[DFT-r2SCAN] cubic GdRh6InB2 [Fm-3m]: theoretical density = 10.57 g/cm3, atomisation energy per atom = 5.74 eV per atom, electronic DOS g(EF) = 0.60 per eV per atom
[DFT-r2SCAN] cubic Cs2KMoF6 [Fm-3m]: theoretical density = 4.39 g/cm3, E_compound − E_competing phases = -61 meV/atom, atomisation energy per atom = 4.26 eV per atom; vs lab value: density = 4.32 g/cm³ (elpasolite, powder)
[r2SCAN+U] cubic Mg6FeO8 [Fm-3m]: theoretical density = 3.76 g/cm3, E_compound − E_competing phases = 18 meV/atom
[DFT-PBE] triclinic LiTa2W2B5 [P-1]: theoretical density = 12.39 g/cm3, atomisation energy per atom = 7.06 eV per atom, electronic DOS g(EF) = 0.32 per eV per atom
[DFT-PBEsol] hexagonal Ca3Dy3(BO3)5 [P63mc]: theoretical density = 5.39 g/cm3
[r2SCAN+rVV10] orthorhombic potassium trichloride [Pnma]: theoretical density = 2.29 g/cm3, E_compound − E_competing phases = -34 meV/atom, atomisation energy per atom = 2.50 eV per atom
[DFT-r2SCAN] hexagonal CeNi4B [P6/mmm]: theoretical density = 8.64 g/cm3, atomisation energy per atom = 5.22 eV per atom, electronic DOS g(EF) = 0.78 per eV per atom
[r2SCAN+rVV10] monoclinic Na2(BF4)F [P21/c], non-spin-polarized: theoretical density = 2.71 g/cm3, atomisation energy per atom = 4.74 eV per atom
[r2SCAN+rVV10] monoclinic Cs2LiLaI6 [P21/c]: theoretical density = 4.45 g/cm3, E_compound − E_competing phases = 6 meV/atom, atomisation energy per atom = 3.32 eV per atom; vs lab value: Cs2LiLaI6 (elpasolite, Fm-3m): density = 4.3 g/cm³ (approximate value, Ce-doped)
[DFT-r2SCAN] monoclinic BaCuB2O5 [C2]: theoretical density = 4.24 g/cm3, E_compound − E_competing phases = 14 meV/atom, atomisation energy per atom = 6.02 eV per atom
[rev-vdW-DF2] rhombohedral CuSnF3 [R3m]: theoretical density = 5.40 g/cm3, E_compound − E_competing phases = 216 meV/atom
[DFT-r2SCAN] monoclinic Mg5S3Cl4 [C2/m]: theoretical density = 2.43 g/cm3, E_compound − E_competing phases = 34 meV/atom, atomisation energy per atom = 3.77 eV per atom